DFT results

| formula | space group | theory | remark | result |
|---|---|---|---|---|
| SrMgBi | #139 | r2SCAN | - | cell volume 375.6 Å³; number of atoms in the cell 12 |
| Li2W2CN2 | #194 | r2SCAN | - | unit-cell volume (Z = 2) 128.5 Å³ |
| ordered Mg0.25Cd0.25Zn0.5S | #156 | PBE | - | cell volume 178.9 Å³; number of atoms in the cell 8 |
| BaNi2S3 | #63 | r2SCAN | - | unit cell volume 500.6 Å³; number of atoms in the cell 24 |
| K3SeO4F | #215 | PBEsol | - | unit cell volume (Z = 1) 166.3 Å³ |
| Ti6PdSb | Pm-3 | HSE06 | - | conventional cell volume (8 atoms) 133.3 Å³; volume per atom 16.66 Å³ |
| Ni6SiO8 | #225 | r2SCAN+U | - | unit cell volume (Z = 4) 568.2 Å³; volume per atom 9.470 Å³ |
| Ac4AgGeP3 | #160 | r2SCAN+rVV10 | - | unit cell volume (hexagonal axes) 807.0 Å³; number of formula units Z 3; volume per atom 29.89 Å³ |
| NbTa2W3 | #164 | SCAN+rVV10 | - | unit cell volume 98.40 Å³; number of formula units Z 1 |
| Sc3SeS2 | #71 | r2SCAN | - | unit cell volume 222.8 Å³; number of formula units Z 2 |
| Be2HfF8 | #118 | r2SCAN | - | unit-cell volume 267.7 Å³; number of formula units Z 2; volume per atom 12.17 Å³ |
| ScZrZn | #129 | r2SCAN | - | unit-cell volume 123.4 Å³; number of formula units Z 2 |
| LaScO2Te | #63 | r2SCAN | - | unit cell volume 394.6 Å³; number of formula units Z 4; volume per atom 19.73 Å³ |
| Co3Pt5 | Cmmm | r2SCAN | - | unit cell volume 224.2 Å³; number of atoms in the cell 16 |
| Ca3Y2LuRh6 | Cmmm | PBEsol | - | unit-cell volume 457.4 Å³; number of atoms in the cell 24 |
| ordered RbTlBr0.5Cl2.5 | #107 | PBEsol | - | unit-cell volume (20 atoms) 695.2 Å³ |
| NbWMo2Te8 | P-6m2 | rVV10 | - | volume of the unit cell 323.4 Å³; number of formula units Z 1 |
| Bi3ScO6 | R-3 | r2SCAN | - | cell volume (hexagonal axes) 963.0 Å³; number of formula units Z 6 |
| Ca2Co3O8 | P-1 | r2SCAN+U | - | unit cell volume (13 atoms) 144.2 Å³; volume per atom 11.09 Å³ |
| MgSiSb2 | I-42d | PBE | - | unit cell volume (Z = 4) 495.9 Å³ |
| InGaTe5 | I-4 | PET-OMAD-S (machine-learned potential) | - | unit cell volume (14 atoms) 442.2 Å³ |
| FeGa3 | P42/mnm | B3LYP | - | volume of the unit cell 259.9 Å³; number of atoms in the cell 16 |
| MnSe | #225 | PBE | not the ground state | unit cell volume (Z = 4) 154.6 Å³ |
| SnGeO3 | P212121 | HSE06+D3 | - | cell volume V (Z = 4) 334.6 Å³ |